DFT results

We ran r2SCAN on the barium palladium zinc germanide Ba2PdZn4Ge3 in P-4m2, tetragonal and found that its interband contribution to ε_2 at 3 eV is 17 and its interband contribution to ε_2 at 5 eV is 7.1.
When Ba2Au2Bi in Immm is calculated with r2SCAN+rVV10, the interband contribution to ε_2 at 0.5 eV is 17, the interband contribution to ε_2 at 0.75 eV is 12, the interband contribution to ε_2 at 1 eV is 10, the interband contribution to ε_2 at 1.25 eV is 15, the interband contribution to ε_2 at 1.5 eV is 19 and the interband contribution to ε_2 at 2 eV is 15.
We ran r2SCAN on the Ba-Pt-Zn-Ga compound Ba2Pt3ZnGa4 in P-4m2, tetragonal and found that its interband contribution to ε_2 at 3 eV is 7.8 and its interband contribution to ε_2 at 5 eV is 6.1.
We ran r2SCAN on the scandium manganese carbide ScMn3C2 in Amm2, orthorhombic and found that its interband contribution to ε_2 at 3 eV is 13 and its interband contribution to ε_2 at 5 eV is 8.8.
We ran r2SCAN on Ta6W2Mo in C2/m and found that its interband contribution to ε_2 at 0.5 eV is 91, its interband contribution to ε_2 at 0.75 eV is 44, its interband contribution to ε_2 at 1 eV is 25, its interband contribution to ε_2 at 1.25 eV is 17, its interband contribution to ε_2 at 1.5 eV is 16 and its interband contribution to ε_2 at 2 eV is 19.
When PdI2Br in Pmmn, orthorhombic is calculated with r2SCAN+rVV10, the interband contribution to ε_2 at 3 eV is 5.6 and the interband contribution to ε_2 at 5 eV is 1.7.
We ran r2SCAN on CaZn7Al5 in Imm2 and found that its interband contribution to ε_2 at 0.5 eV is 136, its interband contribution to ε_2 at 0.75 eV is 98, its interband contribution to ε_2 at 1 eV is 74, its interband contribution to ε_2 at 1.25 eV is 58, its interband contribution to ε_2 at 1.5 eV is 50 and its interband contribution to ε_2 at 2 eV is 35.
When Ag12Zn3Al in P4/mmm is calculated with r2SCAN, the interband contribution to ε_2 at 0.5 eV is 103, the interband contribution to ε_2 at 0.75 eV is 28, the interband contribution to ε_2 at 1 eV is 12, the interband contribution to ε_2 at 1.25 eV is 6.0, the interband contribution to ε_2 at 1.5 eV is 3.6 and the interband contribution to ε_2 at 2 eV is 5.8.
We ran r2SCAN on Sc4MgC2S in P-6m2, hexagonal and found that its interband contribution to ε_2 at 0.5 eV is 19, its interband contribution to ε_2 at 0.75 eV is 14, its interband contribution to ε_2 at 1 eV is 8.5, its interband contribution to ε_2 at 1.25 eV is 5.9, its interband contribution to ε_2 at 1.5 eV is 5.6 and its interband contribution to ε_2 at 2 eV is 12.
When the cerium iridium boride CeIr2B2 in Fddd, orthorhombic is calculated with r2SCAN, the interband contribution to ε_2 at 0.5 eV is 48, the interband contribution to ε_2 at 0.75 eV is 29, the interband contribution to ε_2 at 1 eV is 20, the interband contribution to ε_2 at 1.25 eV is 15, the interband contribution to ε_2 at 1.5 eV is 13 and the interband contribution to ε_2 at 2 eV is 11.
When the Ba-Rh-Zn compound BaRh2Zn2 in I4/mmm, tetragonal is calculated with r2SCAN, the interband contribution to ε_2 at 3 eV is 11 and the interband contribution to ε_2 at 5 eV is 5.5.
When MnRh5Ir2 in I4/mmm is calculated with r2SCAN, the interband contribution to ε_2 at 3 eV is 20 and the interband contribution to ε_2 at 5 eV is 5.2.